Task: estimate the r²SCANh result for LiLa2AgO4 (space group P4/mmm).
Answer: magnetic moment per formula unit 0.00 μB